PET-OMat-S (machine-learned potential) predicts that zinc-blende AlAs (F-43m) has a unit cell volume (8 atoms) of 188.4 Å³. r2SCAN meta-GGA predicts that ordered Ba1.5Ca0.5HfS4 (P-3m1) has a unit-cell volume of 415.2 Å³ and a number of atoms in the cell of 14.